Computed values

Within PET-MAD-S 1.6 (machine-learned potential), face-centered cubic Au is found to have a cell volume of 71.27 Å³ and a number of atoms in the cell of 4.
Within PBE+D3(BJ), Al$_{3}$B$_{5}$P$_{8}$ in Pm is found to have a cell volume (Z = 1) of 234.2 Å³.
the strontium bismuth tantalum oxide Sr$_{2}$BiTaO$_{6}$ in Pmm2 was studied in rVV10, where its cell volume equals 171.1 Å³, its number of atoms in the cell equals 10 and its volume per atom equals 17.11 Å³.
Within DFT-PBEsol, zincblende MgTe is found to have a cell volume (Z = 4) of 267.2 Å³.